Computed values

Ca2Ir3O9 in Im-3 was studied in r2SCAN, where its density equals 6.76 g/cm³.
Within r2SCAN, monoclinic TaNb4Al in C2/m is found to have a resistivity times mean free path along worst axis of 20.5 ×10⁻¹⁶ Ω m².